AlBiO3 [No. 99]
functional: r2SCAN+SOC
cell volume V (Z = 1): 58.71 Å³

Al2O6SiZn [No. 123]
functional: SevenNet-0 (machine-learned potential)
unit cell volume (10 atoms): 97.33 Å³

MnF2·2H2O [No. 12]
functional: r2SCAN+U+rVV10
volume of the conventional unit cell: 158.8 Å³
number of formula units Z: 2
volume per atom: 8.820 Å³

Ag8In7PdSe8Te8 [No. 5]
functional: r2SCAN+rVV10
conventional cell volume: 1894 Å³
number of atoms in the cell: 64
volume per atom: 29.60 Å³